Simulation summary

Cd2SSe (Pm) / DFT-PBEsol / unit-cell volume: 423.7 Å³ / number of formula units Z: 4
SnCoSm3 (Pm-3m) / DFT (r2SCAN) (remark: doubtful) / unit-cell volume: 143.4 Å³ / number of atoms in the cell: 5 / volume per atom: 28.68 Å³
Rb4Mg2SnSi (Amm2) / PET-OMat-S (machine-learned potential) / unit-cell volume (16 atoms): 661.0 Å³
AgLuKFrCl6 (F-43m) / DFT (r2SCAN) / unit-cell volume (40 atoms): 1188 Å³